{"compound": "tellurium in platinum at 750 K", "method": "r2SCAN", "solute segregation energy at the strongest trapping site [eV]": -1.25, "solute relaxation volume [Å³]": 6.07}